Computed values

At the r2SCAN level, rhombohedral Co8TaY3 (space group R3m) (remark: doubtful) shows a unit cell volume (hexagonal axes, 36 atoms) of 526.0 Å³ and a volume per atom of 14.61 Å³.